Computed values

crystal, space group, theory, result
monoclinic Cs3CeBi2S6, No. 12, r2SCAN+rVV10, unit cell volume 733.9 Å³; number of atoms in the cell 24
hexagonal Sc6CoAs2, No. 189, r²SCAN, cell volume V (9 atoms) 177.3 Å³
rock-salt ScBi, Fm-3m, PBEsol, volume of the unit cell 211.1 Å³; number of formula units Z 4; volume per atom 26.39 Å³
SmNiSi, I41md, HISS, cell volume V (Z = 4) 224.5 Å³; volume per atom 18.71 Å³
hexagonal Sc2NiSi3, No. 191, r²SCAN, unit-cell volume (Z = 2) 194.8 Å³
monoclinic PoTeSe4, No. 10, r2SCAN+D3(BJ), conventional cell volume 342.4 Å³; number of formula units Z 2
trigonal Sr2LaFe2RuO9, No. 164, HSE06, cell volume V 181.4 Å³; number of atoms in the cell 15
MgZrMn4, F-43m, r²SCAN, unit cell volume 396.5 Å³; number of atoms in the cell 24
trigonal Ba2Ca2O2SeTe, No. 156, PBEsol, unit cell volume 225.5 Å³; number of formula units Z 1
orthorhombic Ba5Bi4, No. 64, PBEsol, unit cell volume 1490 Å³; number of formula units Z 4; volume per atom 41.39 Å³
monoclinic Ni2Ru2Co4Si3Ge, No. 6, PET-OMat-S (machine-learned potential), cell volume V 140.4 Å³; number of atoms in the cell 12
AgInSe2, R-3m, PET-MAD-S 1.6 (machine-learned potential), "unit cell volume (hexagonal axes, Z = 3) 269.5 Å³; volume per atom 22.46 Å³"
monoclinic Ca2GaBiAs, No. 11, r2SCAN+rVV10, unit cell volume 283.0 Å³; number of atoms in the cell 10; volume per atom 28.30 Å³
hexagonal Zr8Pb5C6, No. 187, r²SCAN, unit cell volume (19 atoms) 350.9 Å³
Au2CuAl, P4/mmm, r2SCAN-L, unit-cell volume (Z = 1) 62.03 Å³
cubic Ta3Ni20B6, No. 225, r²SCAN, conventional cell volume 1155 Å³; number of formula units Z 4
BaCaHf2O6, P4/mmm, SevenNet-l3i5 (machine-learned potential), conventional cell volume 143.2 Å³; number of atoms in the cell 10
Ba2BiAs2, Immm, r2SCAN+rVV10, conventional cell volume (Z = 2) 314.3 Å³
hexagonal Y2CrRu3, No. 194, r²SCAN, unit cell volume (Z = 2) 214.0 Å³
hexagonal NbSiC2, No. 186, PBE, unit-cell volume (Z = 2) 99.32 Å³
triclinic TlAsClF3, No. 2, r²SCAN, unit cell volume (Z = 2) 253.0 Å³
AlBiTe, Cmc21, PET-OMat-S (machine-learned potential), unit cell volume (12 atoms) 415.9 Å³
monoclinic CuBO2, No. 15, r2SCAN+rVV10, unit cell volume 167.9 Å³; number of formula units Z 4; volume per atom 10.49 Å³
monoclinic KLi2Sc3S6, No. 12, r²SCAN, unit cell volume (24 atoms) 487.2 Å³